Calculated properties

wurtzite zinc polonide; r²SCAN+rVV10; unit cell volume 124.4 Å³; number of formula units Z 2
Sb2O3 (P-421c); GGA-PBEsol (remark: doubtful); unit-cell volume (20 atoms) 303.7 Å³
rhombohedral Mo6SbS8 (R-3); PET-OMAD-S (machine-learned potential); unit cell volume (hexagonal axes) 795.3 Å³; number of atoms in the cell 45
Ru3Cu2NiAl6 (Cmmm); r²SCAN; cell volume V (24 atoms) 310.6 Å³
cubic Ti3InH3 (Pm-3n); r²SCAN; cell volume V 156.7 Å³; number of formula units Z 2; volume per atom 11.19 Å³
wurtzite gallium phosphide (P63mc); GFN1-xTB (tight binding); volume of the unit cell 90.12 Å³; number of formula units Z 2; volume per atom 22.53 Å³
trigonal Ca6P3Br2Cl (P31m); vdW-DF2; unit cell volume 373.8 Å³; number of formula units Z 1
cubic MoAl3 (Pm-3m); GGA-PBEsol; cell volume V 59.62 Å³; number of formula units Z 1; volume per atom 14.90 Å³